DFT results

According to DFT (LDA), Nb3Mo2Cu [P4/mmm] has a cell volume V of 92.80 Å³, a number of formula units Z of 1 and a volume per atom of 15.47 Å³.

According to DFT-r2SCAN, rhombohedral CsKSe [R-3m, no. 166] has a cell volume V (hexagonal axes) of 791.4 Å³, a number of formula units Z of 6 and a volume per atom of 43.96 Å³.

According to DFT-PBEsol, Nb3V3CoRh [R3] has a cell volume V (hexagonal axes) of 347.4 Å³, a number of formula units Z of 3 and a volume per atom of 14.47 Å³.

According to DFT-PBE, Cd3Fe2As3P7 [R3m] has a cell volume V (hexagonal axes) of 948.1 Å³ and a number of atoms in the cell of 45.

According to DFT-r2SCAN, triclinic Zr15GeO32 [P1, no. 1] has a cell volume V (Z = 1) of 562.6 Å³.

At the r2SCAN+rVV10 level, monoclinic HfSe2S [P21/m, no. 11] shows a cell volume V (8 atoms) of 178.2 Å³.

At the DFT-HSE06 level, cubic Ba2TiMnO6 [Fm-3m, no. 225] (remark: not the ground state) shows a cell volume V of 484.5 Å³ and a number of atoms in the cell of 40.

At the DFT (LDA) level, orthorhombic MgZnO2 [Cmmm, no. 65] shows a cell volume V of 192.8 Å³ and a number of formula units Z of 4.

At the optB88-vdW level, hexagonal BaAg2Ga3 [P6/mmm, no. 191] shows a cell volume V (Z = 1) of 132.3 Å³.

According to vdW-DF-cx, monoclinic Na2ZnO2 [P21/c, no. 14] has a cell volume V of 267.7 Å³ and a number of formula units Z of 4.

According to DFT-r2SCAN, tetragonal MgCu4Al8 [I4/mmm, no. 139] has a cell volume V (Z = 2) of 383.5 Å³ and a volume per atom of 14.75 Å³.

According to r2SCAN+rVV10, orthorhombic Ti4Mn2Rh4Au2AlGa3 [Fmm2, no. 42] has a cell volume V of 899.0 Å³ and a number of formula units Z of 4.

At the r2SCAN+rVV10 level, monoclinic BiScS2 [C2/c, no. 15] shows a cell volume V of 390.4 Å³ and a number of atoms in the cell of 16.

According to SCAN0, InAl2GaAsSb3 [Pm] has a cell volume V of 226.0 Å³ and a number of formula units Z of 1.

At the DFT-PBEsol level, cubic MgAgSb [F-43m, no. 216] shows a cell volume V of 271.0 Å³ and a number of atoms in the cell of 12.

At the r2SCAN+rVV10 level, rhombohedral Sc7IrCl12 [R-3, no. 148] shows a cell volume V (hexagonal axes, 60 atoms) of 1391 Å³.

According to DFT-r2SCAN, tetragonal Cd2Ge7O16 [P-4b2, no. 117] has a cell volume V (50 atoms) of 593.0 Å³.

According to DFT-r2SCAN, cubic Hf4CN3 [Pm-3m, no. 221] has a cell volume V (8 atoms) of 94.40 Å³.

At the DFT-r2SCAN level, tetragonal CaMoO4 [P4/nbm, no. 125] shows a cell volume V of 154.3 Å³, a number of atoms in the cell of 12 and a volume per atom of 12.86 Å³.

According to HSE12s, monoclinic Rh3Pd2PtO6 [C2/m, no. 12] has a cell volume V of 281.2 Å³, a number of atoms in the cell of 24 and a volume per atom of 11.72 Å³.

According to PET-OMAD-S (machine-learned potential), Sc3InAlN5 [I4mm] has a cell volume V of 219.7 Å³ and a number of formula units Z of 2.

At the DFT-r2SCAN level, tetragonal MoRh4Cu [I422, no. 97] shows a cell volume V (12 atoms) of 172.6 Å³ and a volume per atom of 14.38 Å³.

According to DFT-r2SCAN, tetragonal Al4BAs5 [I-4m2, no. 119] has a cell volume V of 419.5 Å³, a number of atoms in the cell of 20 and a volume per atom of 20.97 Å³.

According to DFT-r2SCAN, tetragonal TiNi2Ga5 [I4/mmm, no. 139] has a cell volume V of 218.6 Å³ and a number of formula units Z of 2.